First-principles data

When SrLa$_{5}$Zn$_{4}$ (P4/mmm, tetragonal) is calculated with DFT (r2SCAN), the density of electronic states at ε$_{F}$ is 0.81 per eV per atom.

When TaPd6Cu3 (P21/m) is calculated with DFT (r2SCAN), the density of electronic states at ε$_{F}$ is 0.39 per eV per atom.

When Hf$_{3}$RhZn$_{2}$ (P4/mmm, tetragonal) is calculated with DFT (r2SCAN), the density of electronic states at ε$_{F}$ is 0.39 per eV per atom.

When RbNa$_{4}$Ag$_{3}$F$_{12}$ (Im$\bar{3}$, cubic) is calculated with DFT (r2SCAN), the density of electronic states at ε$_{F}$ is 0.76 per eV per atom.

We ran DFT (r2SCAN) on hexagonal DyCu3Ga2 (P6/mmm, no. 191) and found that its density of electronic states at ε$_{F}$ is 0.41 per eV per atom.

When La4P3 (I-43d) is calculated with r2SCAN+rVV10, the density of electronic states at ε$_{F}$ is 1.02 per eV per atom.

We ran DFT (r2SCAN) on C1b MnCoSb and found that its density of electronic states at ε$_{F}$ is 0.68 per eV per atom.

We ran DFT (r2SCAN) on Ta$_{5}$Ga$_{2}$Ge (I4/mcm, tetragonal) and found that its density of electronic states at ε$_{F}$ is 0.56 per eV per atom.

When Ti2MoTc3 (P4/mmm) is calculated with DFT (r2SCAN), the density of electronic states at ε$_{F}$ is 0.66 per eV per atom.

When TaW$_{7}$ (Im$\bar{3}$m, cubic) is calculated with DFT (r2SCAN), the density of electronic states at ε$_{F}$ is 0.36 per eV per atom.

We ran DFT (r2SCAN) on Ca$_{2}$Ir$_{2}$ZnGa$_{3}$ (Cm, monoclinic) and found that its density of electronic states at ε$_{F}$ is 0.48 per eV per atom.

When Ti$_{4}$Mo$_{2}$C$_{3}$As$_{3}$ (C2/c, monoclinic) is calculated with DFT (r2SCAN), the density of electronic states at ε$_{F}$ is 0.32 per eV per atom.

We ran DFT (r2SCAN) on ScZrB$_{4}$ (Immm, orthorhombic) and found that its density of electronic states at ε$_{F}$ is 0.19 per eV per atom.

When Hf$_{8}$Ni$_{3}$Ag (P4/mmm, tetragonal) is calculated with DFT (r2SCAN), the density of electronic states at ε$_{F}$ is 0.66 per eV per atom.

We ran DFT (r2SCAN) on YNiSn3 (I4mm) and found that its density of electronic states at ε$_{F}$ is 0.39 per eV per atom.

We ran DFT (r2SCAN) on TiPdAgAl (F$\bar{4}$3m, cubic) and found that its density of electronic states at ε$_{F}$ is 0.48 per eV per atom.